| Compound | Symmetry | System | Theory | Result |
|---|---|---|---|---|
| Y3CuGeS7 | P63, #173 | Cu antisite on the Y site, in the growth regime where the defect forms most readily | r²SCAN with HSE06 band edges | formation energy for E_F in the middle of the band gap 1.33 eV |
| BaSrSb2 | P-62m, #189 | - | r²SCAN+rVV10 | B/G ratio 1.89; longitudinal speed of sound 3.44 km/s; S-wave velocity V_S 1.92 km/s; Debye sound velocity v_D 2.13 km/s; Θ_D 186 K; κ_ph,min 0.35 W/(m·K) |
| Na2PbNiO4 | P2/m | - | r²SCAN+U | electron effective mass at 10° from the a axis 0.35 mₑ; conduction-band effective mass along b 0.37 mₑ; electron m* at 10° relative to the a–b plane normal 0.44 mₑ |
| Mg2Mo3O8 | P63mc, #186 | O monovacancy, Wyckoff position 6c at (0.49, 0.51, 0.58) | r²SCAN with HSE06 band edges | ZPL position for electron capture by a center of charge +2 1.60 eV; E_rel (e⁻ capture at q = +2) 0.64 eV; mean phonon energy ħω for electron capture at q = +2 44 meV; S (Huang–Rhys, lower bound) for e⁻ capture at q = +2 14.4; classical NMP barrier (e⁻ capture, initial charge state +2) 0.36 eV; luminescence band maximum for radiative capture of an electron by the defect with charge +2 0.96 eV |
| AgCuCdSiSe4 | I-4, #82 | - | HSE06 | calculated band gap 1.38 eV |
| Na2B2Se7 | P-1, #2 | neutral B monovacancy, 44-atom supercell | DD-r²SCANH | calculated largest E_g near the Fermi energy 1.502 eV; calculated highest occupied to lowest unoccupied eigenvalue gap 1.502 eV; M_tot per cell 1 Bohr magnetons; largest atomic spin magnetic moment 0.361 Bohr magnetons |
| RbV(HPO3)2 | Cmc21, #36 | - | r²SCAN+U shifted to the HSE06 gap | long-wavelength index of refraction 1.65; ε_∞ 2.72; n(589 nm) 1.67; double refraction at long wavelengths 0.073; double refraction for 589 nm light 0.084; Abbe value 36 |
| K2CeUTe4 | P2/m, #10 | - | HSE06 | calculated direct band gap 1.11 eV |